Calculated properties

According to GGA-PBEsol, MgAlSbTe in Cm has a cell volume V of 250.1 Å³ and a number of formula units Z of 2.
According to r²SCAN, CaCu$_2$Se$_2$ in P-3m1 has a cell volume V (Z = 1) of 97.55 Å³.
According to r²SCAN, BaSb$_2$O$_6$ in Fddd has a unit cell volume of 1114 Å³ and a number of formula units Z of 8.
At the r²SCAN level, CoSn$_2$Si$_2$ in C2/m shows a unit cell volume (120 atoms) of 2320 Å³ and a volume per atom of 19.33 Å³.
At the HSE level, GeS$_2$ in I-42d shows a conventional cell volume (12 atoms) of 296.0 Å³ and a volume per atom of 24.67 Å³.
According to EAM (force field), Cu in I4/mmm has a volume of the unit cell of 23.65 Å³ and a number of atoms in the cell of 2.
According to r²SCAN, BiSbSiO$_5$ in Cm has a conventional cell volume of 441.0 Å³, a number of formula units Z of 4 and a volume per atom of 13.78 Å³.
At the MACE-MPA-0 (machine-learned potential) level, Cu$_6$InSn in P-6m2 shows a unit-cell volume (Z = 1) of 115.4 Å³ and a volume per atom of 14.43 Å³.